Calculated properties

trigermanium tetranitride (space group I-43d), absolute temperature 600 K; r2SCAN; κ_L (isotopically pure) 41 W m⁻¹ K⁻¹; volumetric heat capacity at constant volume 3.23 MJ/(m³ K); C_v-weighted anharmonic phonon linewidth as % of frequency 0.46; cubic force at classical thermal amplitudes (% of harmonic) 17